Simulation summary

| Compound | Symmetry | Theory | Result |
|---|---|---|---|
| cesium triiodide | Pnma | r²SCAN+rVV10 | unit cell volume 743.2 Å³; number of atoms in the cell 16 |
| KBiF₄ | P2₁ | PBE0 | unit cell volume (Z = 2) 202.0 Å³ |
| SrUO4 | Cmmm | r²SCAN | unit cell volume (Z = 2) 196.6 Å³ |
| Ba<sub>2</sub>Ni<sub>4</sub>Sn<sub>3</sub>Bi | P-4m2 | HISS | unit cell volume 223.4 Å³; number of formula units Z 1 |
| Rb<sub>3</sub>V<sub>3</sub>O<sub>6</sub>(BO<sub>3</sub>)<sub>2</sub> | P31m | r²SCAN | unit cell volume 272.6 Å³; number of atoms in the cell 20 |
| Co3Si5P | P-3m1 | r²SCAN | unit cell volume 224.8 Å³; number of atoms in the cell 18 |
| Mg<sub>3</sub>Rh<sub>2</sub>Cu | Cmmm | HSEsol | unit cell volume (12 atoms) 173.7 Å³ |
| ordered SrSnAs<sub>0.75</sub>P<sub>0.25</sub> | Cm | GGA-PBEsol | unit cell volume 668.3 Å³; number of atoms in the cell 24; volume per atom 27.85 Å³ |
| W<sub>3</sub>O<sub>8</sub> | Cmmm | PET-OMAD-S (machine-learned potential) | unit cell volume 251.9 Å³; number of formula units Z 2 |
| Zr<sub>4</sub>GaB | P4/mcc | r²SCAN | unit cell volume 221.4 Å³; number of formula units Z 2; volume per atom 18.45 Å³ |
| monoclinic CBr4 | C2/c | HSE06+D3(BJ) | unit cell volume (Z = 32) 4709 Å³; volume per atom 29.43 Å³ |
| CuGaCl<sub>4</sub> | I-4 | BEEF-vdW | unit cell volume 327.5 Å³; number of atoms in the cell 12 |
| Hf<sub>3</sub>S<sub>3</sub>Se<sub>2</sub>Te | Cm | optB88-vdW | unit cell volume 448.7 Å³; number of atoms in the cell 18 |
| MgNb<sub>2</sub>B<sub>6</sub> | P6/mmm | r²SCAN | unit cell volume (Z = 1) 82.62 Å³ |
| SbGaCl<sub>6</sub> | R-3 | r²SCAN | unit cell volume (hexagonal axes) 585.4 Å³; number of atoms in the cell 24; volume per atom 24.39 Å³ |
| ZrCo<sub>2</sub>P<sub>2</sub> | I4/mmm | r²SCAN+rVV10 | unit cell volume (10 atoms) 125.7 Å³ |